1. Cu2O (Fm-3m): r2SCAN unit cell volume (12 atoms) 132.0 Å³